First-principles data

## RbBiO2 (space group R-3m)
GGA-PBEsol results
cell volume (hexagonal axes, Z = 3): 219.3 Å³

## LaSbAl2O6 (space group R32)
GGA-PBE results
cell volume (hexagonal axes): 329.0 Å³
number of formula units Z: 3

## wurtzite boron monoarsenide
GFN1-xTB (tight binding) results
cell volume: 52.27 Å³
number of atoms in the cell: 4

## ScGeTe (space group I4/mmm)
r²SCAN+rVV10 results
cell volume: 263.2 Å³
number of atoms in the cell: 12
volume per atom: 21.93 Å³

## Y6Ir2O (space group C2/m)
r²SCAN results
cell volume: 425.9 Å³
number of formula units Z: 2

## SnSb2O6 (space group C2/c)
GGA-PBEsol results
cell volume: 462.4 Å³
number of atoms in the cell: 36

## LaGeSbO6 (space group P312)
HSE06 results
cell volume: 118.7 Å³
number of atoms in the cell: 9

## IrO2 (space group P42/mnm)
r²SCAN+SOC results
cell volume: 63.96 Å³
number of formula units Z: 2

## Mg5ZnTe2SSe3 (space group P1)
AM05 results
cell volume: 326.1 Å³
number of formula units Z: 1

## titania (space group C2/m)
r²SCANh results
cell volume: 769.2 Å³
number of atoms in the cell: 60

## AlSc2InN4 (space group I4/mmm)
SevenNet-l3i5 (machine-learned potential) results
cell volume: 179.1 Å³
number of formula units Z: 2

## CoFeF4 (space group I41md)
r²SCAN+U results
cell volume: 287.3 Å³
number of atoms in the cell: 24

## BaMg2GaAlN4 (space group P2/m)
r²SCAN results
cell volume: 235.8 Å³
number of formula units Z: 2

## Pt7Ge4 (space group Imm2)
MACE-MPA-0 (machine-learned potential) results
cell volume: 364.3 Å³
number of formula units Z: 2

## Sc3IrZn2 (space group P4/mmm)
LDA results
cell volume (6 atoms): 99.46 Å³
volume per atom: 16.58 Å³

## ordered In0.125Ga0.625Al0.25Sb (space group R3m)
PET-OMAD-S (machine-learned potential) results
cell volume (hexagonal axes): 1412 Å³
number of atoms in the cell: 48